Computed values

Task: estimate the r2SCAN meta-GGA result for Au2Zn8In (space group #12).
Answer: intensity reflection coefficient at 450 nm 79 %, intensity reflection coefficient at 550 nm 77 %, intensity reflection coefficient at 633 nm 77 % and intensity reflection coefficient at 650 nm 77 %

Q: What does HSE06+BSE give for RbHgBiF6 (space group P312)?
A: The binding energy E_b of the lowest-energy direct exciton is 1.994 eV, the E_X (lowest bright state) is 2.972 eV and the n_BSE(589 nm) is 1.793.

Q: What does r2SCAN meta-GGA give for Sr4RhO6 (space group R-3c)?
A: The Sr c-axis RMS displacement at 298 K is 0.076 angstrom, the √⟨u_⊥c²⟩ of Sr at 298 K is 0.081 angstrom, the Rh c-axis RMS displacement at 298 K is 0.056 angstrom, the √⟨u_⊥c²⟩ of Rh at 298 K is 0.061 angstrom, the O c-axis RMS displacement at 298 K is 0.080 angstrom and the √⟨u_⊥c²⟩ of O at 298 K is 0.087 angstrom.

Q: What does optPBE-vdW give for Mo2Ru3Ag2Rh (space group #38)?
A: The ΔE_f is 0.25 eV per atom.

Task: estimate the HSE06 hybrid DFT result for Ge_B in SrGa2B2O7 (space group #155) (1 in 8).
Answer: unit-cell parameter a 4.983 angstrom, c lattice constant 24.91 angstrom, average distance from the dopant site to its 3 nearest neighbors 1.765 angstrom and volume change per atom 1.329 %

Q: What does PBEsol+DMFT give for KRuO3 (space group #148)?
A: The maximum dynamically screened moment of a d shell in the paramagnetic state is 0.282 μ_B, the largest equal-time local magnetic moment of any d shell is 1.654 μ_B and the mass enhancement m*/m is 1.288.

Task: estimate the r2SCAN+SOC result for ordered Ge0.1875Si0.8125 (space group #1) (remark: The undoped crystal's own electrons and holes change the coefficient by 10 μV/K or more up to 10¹⁹ per cm³ at 900 K, and the second set's often at heavier doping and lower temperature too. Those values hang on the gap, and on giving electrons and holes the same relaxation time. r2SCAN usually makes a gap too narrow. HSE06 gives these bands a gap of 1.07 eV).
Answer: σ/τ in the direction of maximum conductivity at zero doping and T = 600 K 0.0099 ×10¹⁸ per Ω m s, σ/τ in the direction of maximum conductivity at zero doping and T = 900 K 0.20 ×10¹⁸ per Ω m s, second-largest principal value of intrinsic σ/τ at 600 K 0.0097 ×10¹⁸ per Ω m s, second-largest principal value of intrinsic σ/τ at 900 K 0.19 ×10¹⁸ per Ω m s, undoped σ/τ along the least conducting axis at 600 K 0.0092 ×10¹⁸ per Ω m s and undoped σ/τ along the least conducting axis at 900 K 0.18 ×10¹⁸ per Ω m s

Q: What does r2SCAN meta-GGA give for marcasite LiO2 (space group Pnnm)?
A: The highest Γ-point phonon frequency without LO–TO splitting is 1247 cm-1, the fraction of the total IR intensity in the strongest line is 39 %, the IR intensity of the strongest mode is 256 km/mol per formula unit, the volume-normalised total infrared band strength is 24.40 km/mol per Å³ and the frequency of the most intense IR-active mode is 362 cm-1.

Task: estimate the r2SCAN meta-GGA result for ordered Mg0.5Zn2.5Au (space group #71).
Answer: imaginary part of the interband dielectric function at 3 eV 9.4 and imaginary part of the interband dielectric function at 5 eV 2.3

Task: estimate the HSE06+SOC result for hole transport in SrHfO3 (space group #62).
Answer: maximum PF/τ at 300 K 29 ×10¹⁰ W/(m K² s), maximum PF/τ at 600 K 47 ×10¹⁰ W/(m K² s) and maximum PF/τ at 900 K 55 ×10¹⁰ W/(m K² s)

Q: What does r2SCAN meta-GGA give for La2Zn2Sn3 (space group Cmcm)?
A: The density of states at the Fermi level with spin-orbit coupling is 0.22 per eV per atom.

Task: estimate the HSEsol result for neutral Zn_i in Ba2MgAg3Zn4 (space group #115) (30-atom cell).
Answer: near-Fermi-level density of states (DOS, window half-width ≈ 0.4 eV) 0.463 states/eV per atom

Q: What does HSE06 hybrid DFT give for beta-HfMo2O8 (space group C2/c)?
A: The theoretical minimum direct band gap is 4.45 eV, the theoretical SOC-corrected band gap is 4.38 eV and the theoretical minimum direct band gap with spin-orbit coupling is 4.45 eV.

Q: What does r2SCAN+rVV10 give for ordered FeTe0.5Se1.5 (space group #6)?
A: The magnetic moment is 0.00 μ_B/atom.

Task: estimate the r2SCAN+SOC result for hole transport in K2SbF5 (space group #63) (remark: The holes are so heavy that they may hop rather than move in bands, which the calculation assumes).
Answer: S at carrier concentration 1e+18 cm⁻³ and T = 900 K 826 uV/K, S at carrier concentration 1e+19 cm⁻³ and T = 900 K 628 uV/K, S at carrier concentration 1e+20 cm⁻³ and T = 900 K 429 uV/K and S at carrier concentration 1e+21 cm⁻³ and T = 900 K 229 uV/K

Q: What does r2SCAN meta-GGA give for ScOs2Si2 (space group #139)?
A: The V/N is 15.9 Å^3/atom.

Task: estimate the HSE06 hybrid DFT result for the (P_C + Sn_C) complex in C (space group #227) (remark: P_C–Sn_C(-1) may not be converged).
Answer: E(1-/1+) - E_VBM 4.21 eV and E_CBM - E(1-/1+) 1.09 eV

Q: What does PBEsol+D3 give for Cs2MgPbSe4 (space group #121) (remark: without LO-TO splitting)?
A: The highest phonon wavenumber at q = 0 (without LO–TO splitting) is 275 cm-1.

Q: What does r2SCAN+U shifted to the HSE06 gap give for KNiP3O9 (space group R3)?
A: The ordinary refractive index at 589 nm is 1.55 and the n (E ∥ c, λ = 589 nm) is 1.53.

Q: What does r2SCAN+rVV10 give for Y5AgSe8 (space group #216)?
A: The modulus of rigidity (G) is 13.9 GPa, the elastic modulus (E) is 38.5 GPa, the ν is 0.39, the volumetric mass density is 4.84 g/cc, the inverse volume compressibility is 57.6 GPa and the universal elastic anisotropy (A_U) is 0.97.

Q: What does PBEsol+SOC give for Y2IrAl4Ge2 (space group #139)?
A: The free-carrier plasma frequency is 2.9 eV, the root mean square electron velocity on the Fermi surface is 0.56 ×10⁶ m/s, the sum of the spin-up and spin-down DOS at the Fermi energy is 0.19 per eV per atom, the electron-phonon coupling strength is 0.17, the electron–phonon transport coupling constant λ_tr is 0.18 and the phonon energy at which the cumulative transport electron-phonon coupling reaches half its total is 17 meV.

Task: estimate the HSE06 hybrid DFT result for C14H13BClF2N3O (space group #2).
Answer: theoretical energy gap 2.21 eV

Task: estimate the HSE06 hybrid DFT result for Rb2NaTlCl6 (space group #14).
Answer: theoretical energy gap 3.48 eV

Q: What does r2SCAN meta-GGA give for NaSmGeO4 (space group Pnma)?
A: The rms vibrational amplitude of Ge in the a direction at 298 K is 0.071 angstrom, the rms vibrational amplitude of Ge in the b direction at 298 K is 0.078 angstrom, the Ge c-axis RMS displacement at 298 K is 0.072 angstrom, the rms vibrational amplitude of O in the a direction at 298 K is 0.093 angstrom, the rms vibrational amplitude of O in the b direction at 298 K is 0.097 angstrom and the O c-axis RMS displacement at 298 K is 0.091 angstrom.

Q: What does r2SCAN meta-GGA give for Mn2TiS4 (space group Cm) (at 300 K)?
A: The median phonon mean free path for heat conduction is 14 nm, the median phonon group velocity (heat-carrying modes) is 2.7 km/s and the median phonon lifetime (heat-carrying modes) is 4.4 ps.

Task: estimate the r2SCAN+U result for CuMg30NiO32 (space group P4/mmm).
Answer: N_V (300 K) 2.5e+20 per cm³, E(VB) − E(VB−1) in the spin channel of the valence-band maximum 0.97 eV and magnitude of the VBM offset between spin channels 0.01 eV

Q: What does G₀W₀@r2SCAN (with r2SCAN's spin-orbit coupling added) give for RbBeNbO4 (space group #159)?
A: The theoretical lowest direct G₀W₀ quasiparticle gap including SOC is 6.91 eV and the theoretical G₀W₀+SOC gap difference E_g(direct) − E_g(fundamental) is 0.00 eV.

Q: What does learned potential, on a structure that it relaxed and DFT didn't give for a (110) slab of RhInSn (space group #216)?
A: The MLIP adsorption energy of CO at the MLIP-relaxed geometry, without DFT relaxation is -1.22 eV.

Task: estimate the r2SCAN meta-GGA result for CaLa4N4 (space group #87).
Answer: modulus of rigidity (G) 49.2 GPa, elastic modulus (E) 123 GPa, ν 0.25, volumetric mass density 5.91 g/cc, inverse volume compressibility 80.9 GPa and universal elastic anisotropy (A_U) 0.08

Task: estimate the r2SCAN+rVV10 result for Cd3Zn2TeSe4 (space group Imm2) (at 300 K).
Answer: 50% thermal conductivity accumulation frequency at 100 nm grain size 37 cm-1 and 90% thermal conductivity accumulation frequency at 100 nm grain size 103 cm-1

Task: estimate the r2SCAN meta-GGA result for Sr4PdTl3 (space group #123).
Answer: Sr–Pd nearest-neighbor distance 3.32 angstrom and Sr–Tl nearest-neighbor distance 3.48 angstrom

Q: What does r2SCAN+rVV10 give for a-Si0.94Al0.06O1.609N0.24 (remark: a learned potential made the glass; this method failed its lab check; its conductivities tend to be low)?
A: The k_AF (T = 300 K) is 0.984 W m-1 K-1 and the α(300 K) is 0.561 mm²/s.